{"formula": "skutterudite iridium triarsenide", "case": "P substitutional on As (P_As), in the growth that favours it most", "xc": "r²SCAN with HSE06 band edges", "formation energy in the 0 charge state with the Fermi level at the valence band maximum [eV]": 0.15}
{"formula": "BeTe(110)/CuAlSe2(110) interface, lattice match 3", "xc": "r²SCAN+rVV10", "W_sep [J m⁻²]": 0.17, "closest atomic contact across the interface [Å]": 3.56, "interfacial dipole [eV]": -0.04}
{"formula": "tetragonal AgAl", "sg": "P4/nmm", "xc": "r2SCAN", "reflectance at 450 nm [%]": 70, "reflectance at 550 nm [%]": 68, "reflectance at 633 nm [%]": 70, "reflectance at 650 nm [%]": 70}
{"formula": "monoclinic HfZrTiNi3PdAs4", "sg": "Pm", "xc": "r2SCAN", "ρ × λ (worst axis) [×10⁻¹⁶ Ω m²]": 252}